formula	symmetry	case	theory	remark	result
monoclinic Cu2ZnSiSeS3	Cm	-	r2SCAN meta-GGA	signs depend on the cell's orientation	ionic Pockels tensor component r51^ion -0.52 pm/V; ionic Pockels tensor component r42^ion 0.72 pm/V; ionic Pockels tensor component r13^ion -0.16 pm/V; ionic Pockels tensor component r23^ion 0.15 pm/V; ionic Pockels tensor component r33^ion 0.08 pm/V; ionic Pockels tensor component r53^ion -0.06 pm/V
CdZnS2	Pna21	at 300 K	r2SCAN meta-GGA	-	grain-interior phonon thermal conductivity parallel to a at 100 nm grain size 3.5 W/(m·K); lattice contribution to the thermal conductivity along b within one grain of size 100 nm 3.9 W/(m·K); c-axis lattice thermal conductivity of a single 100 nm grain 3.8 W/(m·K)
triclinic RaMnP2O7	P-1	-	HSE06 hybrid DFT	-	computed smallest direct band-gap energy Eg,dir 5.37 eV; computed Eg (with SOC) 5.37 eV
tetragonal RuPt4	I4/m	-	HSE06 hybrid DFT	-	min. optical phonon freq. at Γ (imag. as negative) 116.7 cm^-1
čejkaite (Na4UO2(CO3)3)	Cc	-	r2SCAN meta-GGA	-	elastic constant C11 97.8 GPa; elastic constant C12 37.7 GPa; elastic constant C13 20.0 GPa; elastic constant C22 101 GPa; elastic constant C23 19.3 GPa; elastic constant C33 64.9 GPa
rhombohedral Ba6Ru2N6O	R-3	-	r2SCAN meta-GGA	-	cell volume per atom 21.6 Å3/atom
tetragonal Ti2RuIr	P4/mmm	-	r2SCAN meta-GGA	-	Ti 3d partial density of states at the Fermi level per eV per Ti atom 0.81; Ru 4d partial density of states at the Fermi level per eV per Ru atom 0.46; Ir 5d partial density of states at the Fermi level per eV per Ir atom 0.37
CaCu3P2	C2/m	-	r2SCAN meta-GGA	-	interband ε2 averaged over 800–2500 nm 14
amorphous HfAl2O5	-	Rh on Al's site	HSE06 hybrid DFT	this method failed its lab check; a learned potential made the glass	SD of the (+1/0) level above EV over sites 0.37 eV; SD of the (0/-1) level above EV over sites 0.32 eV; SD of the (-1/-2) level above EV over sites 0.53 eV
rhombohedral Pt4Cu	R-3m	-	r2SCAN meta-GGA	-	electric field gradient Vzz at Cu -2.41 ×10²¹ V/m²; EFG asymmetry parameter η at the Cu site 0.00; magnitude of the Cu quadrupole coupling constant 12.8 MHz; highest NQR transition frequency for Cu 6.42 MHz
trigonal TiZr2SSe5	P3m1	on the lattice of TiPt2SSe5	r2SCAN+rVV10	-	computed bandgap energy 0.00 eV
C20H14O2S2	C2/c	-	r2SCAN+rVV10 shifted to the HSE06 gap	-	photon energy hν at the 1 per micron onset of direct absorption 3.00 eV; computed excess of the optical onset over the energy gap 0.03 eV; photon energy hν at the 10 per micron onset of direct absorption 3.00 eV; absorption coefficient at 589 nm from direct transitions 0.00 per μm; ideal solar conversion efficiency of a 0.5 micron thick PV cell without phonon-assisted absorption 4.1 %
tetragonal Li2PuPN	I4/mcm	-	r2SCAN meta-GGA	-	2p-projected electron count per N site in the occupied bands 4.0; occupied N 2p band center relative to the valence band maximum -2.70 eV
orthorhombic Ac3BSe6	Cmc2_1	-	r2SCAN meta-GGA	-	crystallographic density Dx 6.31 g/cm³; energy relative to competing phases 99 meV per atom; cohesion energy 4.95 eV atom⁻¹
Fm-3m silver (111)/I4/mmm Sr4As2O (001) interface	-	-	r2SCAN+rVV10	-	minimum interfacial distance 2.70 Å; interfacial dipole shift 1.97 eV
orthorhombic CrVO4	Cmcm	-	r2SCAN+U	-	average linear CTE at 100 K 0.9 ppm/K; average linear CTE at 200 K 3.1 ppm/K; average linear CTE at room temperature 4.5 ppm/K; average linear CTE at 400 K 5.3 ppm/K; average linear CTE at 500 K 5.7 ppm/K; average linear CTE at 700 K 6.2 ppm/K
C16H20FeLiN	P-1	-	r2SCAN+rVV10	-	electric field gradient Vzz at Li 0.32 ×10²¹ V/m²; EFG asymmetry parameter η at the Li site 0.45; magnitude of the Li quadrupole coupling constant 0.306 MHz; highest NQR transition frequency for Li 0.158 MHz; electric field gradient Vzz at Fe 11.1 ×10²¹ V/m²; EFG asymmetry parameter η at the Fe site 0.25
Fm-3m Pd(111) on Cc Cu2SiS3(010), fit 2	-	-	r2SCAN+rVV10	this method failed a lab check: work of separation	work of interfacial separation 2.15 J/m2
orthorhombic SrMgCu2Zn	Imm2	-	r2SCAN meta-GGA	-	dNN(Cu–Zn) 2.54 Å; dNN(Mg–Cu) 2.60 Å; dNN(Sr–Cu) 3.17 Å
trigonal NaTlNpF6	P-31c	-	r2SCAN+U	-	opposite-spin valence band edge below the VBM 1.23 eV; energy separation between the spin-up and spin-down conduction band minima 0.25 eV
cubic ScTiCo4	F-43m	-	r2SCAN with spin–orbit coupling	-	total spin magnetisation (μ₀M_spin) 0.58 T
rhombohedral In2GaAl2Sb5	R3m	-	DFT (PBEsol)	-	min. optical phonon freq. at Γ (imag. as negative) 27.04 cm^-1; lattice thermal conductivity at room temperature, averaged over x, y and z 10.75 W/(m·K); lattice contribution to the thermal conductivity normal to the c axis at room temperature 12.29 W/(m·K); isotopically pure lattice thermal conductivity κ_pure at room temperature, averaged over x, y and z 10.85 W/(m·K)
Mg2PdPt	I4/mmm	-	r2SCAN meta-GGA	-	crystallographic density Dx 9.35 g/cm³; energy relative to competing phases -9 meV per atom; cohesion energy 4.13 eV atom⁻¹; electronic density of states at the Fermi level N(EF) 0.23 per eV per atom
InSn3Cl7	C2/m	-	r2SCAN+rVV10	-	electron density-of-states effective mass 1.9 m_e; NC (300 K) 6.5e+19 cm⁻³; E_CB2 − E_CB1 0.24 eV; hole effective mass 1.4 m_e; mdh* 2.6 m_e; Nv at room temperature 1.1e+20 cm⁻³